At the LDA level, CdPbF6 in R-3 (+1.5% biaxial strain in the (0001) plane) shows a wavenumber of the lowest-lying optical phonon at the Brillouin zone centre (negative if imaginary) of 68.60 1/cm.
According to r2SCAN, Pd6Sn2P in P-62m has a compression modulus of 157 GPa.
At the r2SCAN level, Ba3Ga3Si in Imm2 shows a mean Ba Bader volume of 32.1 Å³, a mean Ga Bader volume of 32.7 Å³ and a mean Si Bader volume of 29.3 Å³.
At the r2SCAN level, ZrNiPt in Cmcm shows an absorption cross section per particle volume (C_abs/V) for a small sphere immersed in water, 400 to 700 nm of 13 μm²/μm³ and an absorption cross section per particle volume (C_abs/V) for a small sphere immersed in water, 700 to 1350 nm of 4.0 μm²/μm³.